Calculated properties

Pt2NiGe (platinum nickel germanide) [Fmmm] was studied in r2SCAN meta-GGA, where its volume equals 13.9 Å³/atom.
the Ba-Sr-Cu compound Ba2SrCu2 [P4/mbm] was studied in r2SCAN meta-GGA, where its field gradient Vzz (Ba) equals 5.18 ×10²¹ V/m², its field gradient's asymmetry (Ba) equals 0.79, its quadrupole coupling size (Ba) equals 29.5 MHz, its highest NQR line (Ba) equals 16.2 MHz, its field gradient Vzz (Sr) equals 0.88 ×10²¹ V/m² and its field gradient's asymmetry (Sr) equals 0.00.
NaCa2RuO6 [P21/c] was studied in r2SCAN meta-GGA, where its site moments (Ru) equals 0.54 μB.
C10H12N2O4S [P-1] was studied in r²SCAN + spin-orbit coupling, where its valence spin splitting equals 0.00 meV, its valence spin splitting coefficient α equals 0.00 eV Å, its conduction spin splitting equals 0.00 meV and its conduction spin splitting coefficient α equals 0.00 eV Å.